DFT results

According to r²SCAN+rVV10, monoclinic PbCaCl4 [C2/m, monoclinic] has a formation energy of -2.07 eV per atom.